We ran DFT-HSE06 on Ga2Al2NP3 in R3m and found that its unit cell volume (hexagonal axes) is 425.4 Å³, its number of atoms in the cell is 24 and its volume per atom is 17.73 Å³. When Mg2AlGa3O8 in R-3m is calculated with DFT-HSE06, the unit cell volume (hexagonal axes) is 426.0 Å³ and the number of formula units Z is 3.